First-principles data

- rhombohedral potassium metaniobate, +2.25% shear, axes [11-20] and [1-100]: HSE06 average nearest-neighbour interatomic distance 2.041 Å, minimum first-shell distance around K 2.726 Å, maximum distance from K to its first-shell neighbors 2.948 Å
- germanium(II) sulfide (GeS) in #36, same cell size and shape as SnS: rev-vdW-DF2 average nearest-neighbour interatomic distance 2.410 Å, average Ge-site bond length (3 nearest neighbors) 2.523 Å
- HgGeSe in Pmn21, (110) surface, 16.6 Å film: PBEsol average nearest-neighbour interatomic distance 2.673 Å, vertical distance between the film's topmost and bottommost nuclei 14.60 Å, minimum nearest-neighbour distance 2.458 Å
- BiCaRh in #62, (010) surface, 9.3 Å slab: r2SCAN average nearest-neighbour interatomic distance 2.737 Å, vertical distance between the film's topmost and bottommost nuclei 7.794 Å, minimum nearest-neighbour distance 2.615 Å
- MgCdSi2As4 in I-4, +2.4% uniaxial strain along [110], other dimensions held: r2SCAN average nearest-neighbour interatomic distance 2.442 Å, minimum first-shell distance around Mg 2.627 Å, maximum distance from Mg to its first-shell neighbors 2.649 Å
- Mn2Co4AlSn in R-3m, on the lattice of Mn2Co4AlGe: r2SCAN average nearest-neighbour interatomic distance 2.380 Å, average Sn-site bond length (8 nearest neighbors) 2.488 Å
- La4SbSe2S in Imma, (110) surface, 9.1 Å film: r2SCAN average nearest-neighbour interatomic distance 2.986 Å, vertical distance between the film's topmost and bottommost nuclei 6.837 Å, minimum nearest-neighbour distance 2.812 Å
- C12Li in #191, two-dimensional structure, 3 ML: r²SCAN+D3(BJ) average nearest-neighbour interatomic distance 1.495 Å, thickness d from the bottommost to the topmost atom 17.65 Å, average layer-to-layer distance 6.971 Å
- Al3AuPt2Zr3 in #189, (10-10) surface, 5.9 Å slab: r2SCAN average nearest-neighbour interatomic distance 2.619 Å, vertical distance between the film's topmost and bottommost nuclei 4.576 Å, minimum nearest-neighbour distance 2.506 Å
- MoPt2W in #123, same cell size and shape as WMoRh2: PBEsol average nearest-neighbour interatomic distance 2.721 Å, average Pt-site bond length (12 nearest neighbors) 2.729 Å
- ZnSe in P63mc, -2.4% uniaxial strain along [11-20], other dimensions held: PBEsol average nearest-neighbour interatomic distance 2.417 Å, minimum first-shell distance around Se 2.416 Å, maximum distance from Se to its first-shell neighbors 2.429 Å
- CdNaSb in #129, same cell size and shape as NaMgSb: r2SCAN average nearest-neighbour interatomic distance 3.027 Å, average Cd-site bond length (4 nearest neighbors) 2.955 Å